When AgCd2GaO4 [I-42m, No. 121] is calculated with DFT-r2SCAN, the interband absorption edge is 0.31 eV, the solar absorptivity of the opaque material is 85 %, the T_vis of a 10 nm film is 81 %, the bandwidth of hyperbolic dispersion is 0.00 eV and the average imaginary part of the interband relative permittivity (800–2500 nm) is 1.8.
When silver tellurate [C2/m, No. 12] is calculated with DFT-r2SCAN, the interband absorption edge is 0.87 eV, the solar absorptivity of the opaque material is 81 %, the T_vis of a 10 nm film is 77 %, the bandwidth of hyperbolic dispersion is 0.00 eV and the average imaginary part of the interband relative permittivity (800–2500 nm) is 1.2.
When Ca3BiP [P2/m, No. 10] is calculated with r²SCAN+rVV10, the interband absorption edge is 1.19 eV, the solar absorptivity of the opaque material is 66 %, the T_vis of a 10 nm film is 39 %, the bandwidth of hyperbolic dispersion is 0.00 eV and the average imaginary part of the interband relative permittivity (800–2500 nm) is 0.99.
When HfSnSe4 [C2/m, No. 12] is calculated with r²SCAN+rVV10, the interband absorption edge is 0.78 eV, the solar absorptivity of the opaque material is 68 %, the T_vis of a 10 nm film is 48 %, the bandwidth of hyperbolic dispersion is 0.00 eV and the average imaginary part of the interband relative permittivity (800–2500 nm) is 2.7.